Calculated properties

ZnCoFe4O8 (space group F-43m) was studied in r2SCAN+U, where its cell volume equals 604.2 Å³ and its number of atoms in the cell equals 56.
orthorhombic lead thallium niobium oxide Pb₂TlNbO₆ (space group #38) was studied in MACE-MPA-0 (machine-learned potential), where its cell volume (Z = 2) equals 331.3 Å³.
trigonal Pt-Al compound Pt₂Al₃ (space group #164) was studied in HSE06 hybrid DFT, where its cell volume equals 79.46 Å³ and its number of formula units Z equals 1.
GeSi4 (space group C2/m) was studied in PET-OMat-S (machine-learned potential), where its cell volume (20 atoms) equals 419.7 Å³.
cubic tin oxide SnO₂ (space group #227) was studied in rigid-ion Morse (force field), where its cell volume equals 695.5 Å³, its number of atoms in the cell equals 24 and its volume per atom equals 28.98 Å³.
Within DFT (PBE), the hafnium zirconium oxide HfZrO₄ (space group #7) is found to have a cell volume of 137.2 Å³ and a number of atoms in the cell of 12.
tetragonal Ca-Au-In compound CaAu₂In (space group #139) was studied in HISS, where its cell volume (Z = 2) equals 171.2 Å³ and its volume per atom equals 21.40 Å³.
rhombohedral Ba-Pd-Pt compound Ba₂PdPt₃ (space group #166) was studied in r2SCAN meta-GGA, where its cell volume (hexagonal axes) equals 383.6 Å³ and its number of atoms in the cell equals 18.
Within DFT (PBEsol), monoclinic yttrium scandium aluminum nitride YSc₄AlN₆ (space group #6) is found to have a cell volume of 135.5 Å³, a number of formula units Z of 1 and a volume per atom of 11.29 Å³.
Within PET-MAD-S 1.6 (machine-learned potential), trigonal InAl₃SbAs₃ (space group #156) is found to have a cell volume of 206.7 Å³ and a number of formula units Z of 1.
Within DFT (PBEsol), monoclinic Cu₂CaSiS₃Se (space group #8) is found to have a cell volume (Z = 2) of 320.4 Å³ and a volume per atom of 20.02 Å³.
Within DFT (PBE), hexagonal gold aluminum sulfide AuAlS₂ (space group #194) is found to have a cell volume (Z = 2) of 158.7 Å³ and a volume per atom of 19.83 Å³.